Computed values

According to r2SCAN+rVV10, Ni2Ag3 (No. 166) has a cell volume (hexagonal axes, 15 atoms) of 217.0 Å³ and a volume per atom of 14.47 Å³.

At the DFT (r2SCAN) level, gamma-SnF2 (P41212) shows a cell volume (Z = 4) of 220.1 Å³ and a volume per atom of 18.34 Å³.

According to DFT (r2SCAN), Y6Ni16Si7 (Fm-3m) has a cell volume of 1598 Å³ and a number of atoms in the cell of 116.

According to DFT (r2SCAN), Y2Hf3TiRh6 (No. 107) has a cell volume of 427.8 Å³, a number of formula units Z of 2 and a volume per atom of 17.82 Å³.

At the MACE-MPA-0 (machine-learned potential) level, Al4Sb3Bi (No. 25) shows a cell volume of 245.3 Å³ and a number of atoms in the cell of 8.

At the EAM (force field) level, B2 TiCu shows a cell volume of 29.38 Å³ and a number of formula units Z of 1.

According to DFT (PBE), RuNi3Si8 (Cmmm) has a cell volume of 332.1 Å³ and a number of atoms in the cell of 24.

According to DFT (r2SCAN), zinc indium telluride (No. 5) has a cell volume (Z = 2) of 480.8 Å³.

According to DFT (r2SCAN), ZrPt2Cu (No. 123) has a cell volume of 62.96 Å³ and a number of atoms in the cell of 4.

At the hybrid DFT (HSE06) level, ordered Hf0.75Ti0.25C (No. 65) shows a cell volume (16 atoms) of 190.4 Å³ and a volume per atom of 11.90 Å³.

According to DFT (PBE), strontium gallium tantalate (No. 225) has a cell volume of 507.4 Å³, a number of atoms in the cell of 40 and a volume per atom of 12.69 Å³.

According to SOGGA, Al4NAs3 (No. 25) has a cell volume (Z = 1) of 150.4 Å³.